Compound & Space group & Functional & Remark & Result \\
\hline
KFr$_{3}$Br$_{4}$ & #65 & LAK & - & conventional cell volume 757.5 Å³; number of atoms in the cell 16 \\
Li$_{2}$NaSe$_{8}$S & #44 & MACE-MPA-0 (machine-learned potential) & doubtful: it relaxed to a cell whose proportions differ from the given one's by over 8% & conventional cell volume (Z = 2) 609.4 Å³ \\
MgCr2SnO6 & R3 & MACE-MPA-0 (machine-learned potential) & - & conventional cell volume (hexagonal axes, Z = 3) 327.6 Å³ \\
PtZr & Pm-3m & EAM (force field) & - & conventional cell volume 39.44 Å³; number of atoms in the cell 2; volume per atom 19.72 Å³ \\
MgIrIn2 & Cmcm & r2SCAN & - & conventional cell volume (16 atoms) 324.5 Å³ \\
TiRu2Ni & P4/mmm & r2SCAN & - & conventional cell volume (Z = 1) 52.65 Å³; volume per atom 13.16 Å³ \\
BaAg2GeS2Te2 & C2 & LDA & - & conventional cell volume (Z = 2) 412.3 Å³ \\
YZr2Ga9 & P4/mmm & r2SCAN & - & conventional cell volume 212.3 Å³; number of formula units Z 1 \\
SnHgCu$_{2}$S$_{3}$Te & #8 & HSE06 & - & conventional cell volume 378.0 Å³; number of formula units Z 2 \\
Co$_{4}$Ir$_{3}$ & #71 & PBEsol & - & conventional cell volume (14 atoms) 166.5 Å³ \\
AlRhIrTa & #160 & r2SCAN & - & conventional cell volume (hexagonal axes) 180.3 Å³; number of atoms in the cell 12; volume per atom 15.03 Å³ \\
ScCu4Zn & F-43m & r2SCAN & - & conventional cell volume (24 atoms) 324.1 Å³ \\
V$_{4}$Mn$_{3}$GdO$_{12}$ & #204 & r2SCAN+rVV10 & - & conventional cell volume (40 atoms) 405.2 Å³ \\
WNbB$_{2}$ & #26 & HSE06 & - & conventional cell volume 85.82 Å³; number of formula units Z 2 \\
ordered Cs$_{0.5}$Na$_{2.5}$As & #156 & r2SCAN & - & conventional cell volume (8 atoms) 243.5 Å³; volume per atom 30.43 Å³ \\
Pt$_{5}$La & #191 & r2SCAN & - & conventional cell volume (6 atoms) 112.1 Å³ \\
magnesium hafnate & #161 & PBE0 & - & conventional cell volume (hexagonal axes) 341.1 Å³; number of formula units Z 6 \\
La4CBiSb & Cmcm & r2SCAN+rVV10 & - & conventional cell volume 864.6 Å³; number of atoms in the cell 28 \\
NiFe & P4/nmm & EAM (force field) & doubtful: it relaxed to a cell whose proportions differ from the given one's by over 8% & conventional cell volume 42.87 Å³; number of formula units Z 2 \\
Heusler SnMnPd$_{2}$ & - & HSE06 & - & conventional cell volume 265.0 Å³; number of formula units Z 4 \\
NdPd2Sn2 & I4/mmm & mBEEF & - & conventional cell volume 226.8 Å³; number of atoms in the cell 10 \\
V$_{7}$In$_{8}$FeO$_{32}$ & #42 & r2SCAN & - & conventional cell volume (192 atoms) 2592 Å³ \\
VO2F & P21/c & r2SCAN & - & conventional cell volume (Z = 4) 184.6 Å³; volume per atom 11.54 Å³ \\
Pt$_{2}$HfSr & #65 & PET-OMat-S (machine-learned potential) & - & conventional cell volume 174.3 Å³; number of atoms in the cell 8 \\